Computed values

| Crystal | Space group | Theory | Result |
|---|---|---|---|
| Hf$_5$MgN$_6$ | C2/m, No. 12 | DFT-r2SCAN | cell volume (Z = 2) 273.1 Å³ |
| RbCsAg4P2 | I-4m2 | PET-OMat-S (machine-learned potential) | cell volume 539.7 Å³; number of atoms in the cell 16; volume per atom 33.73 Å³ |
| Mo$_3$U$_2$Si$_4$ | P2$_1$/c, No. 14 | DFT-r2SCAN | cell volume 303.7 Å³; number of atoms in the cell 18 |
| CrNi14Al | P4/mmm | DFT-r2SCAN | cell volume (Z = 1) 172.5 Å³ |
| GaInSe$_2$ | R$\bar{3}$m, No. 166 | DFT-r2SCAN | cell volume (hexagonal axes, 12 atoms) 286.3 Å³ |
| Ag$_2$RbFrTe$_2$ | P$\bar{3}$m1, No. 164 | DFT-r2SCAN | cell volume 221.0 Å³; number of atoms in the cell 6 |
| B4P2NSb | P-4m2 | MS0 | cell volume 92.34 Å³; number of atoms in the cell 8 |
| FrHS$_2$O$_6$F$_2$ | C2/c, No. 15 | DFT-r2SCAN | cell volume 801.1 Å³; number of formula units Z 4 |
| AlV$_8$Ge$_2$ | C2/m, No. 12 | DFT-PBEsol | cell volume 293.1 Å³; number of formula units Z 2 |
| MgAl2GeN4 | Pmn21 | DFT-HSE06 | cell volume (Z = 2) 176.2 Å³; volume per atom 11.01 Å³ |
| Sn$_2$CuMn$_4$Sb$_2$ | Pmm2, No. 25 | DFT-r2SCAN | cell volume (9 atoms) 177.8 Å³; volume per atom 19.76 Å³ |
| SrMoAsO2 | P4/mmm | DFT-PBEsol | cell volume 80.93 Å³; number of formula units Z 1; volume per atom 16.19 Å³ |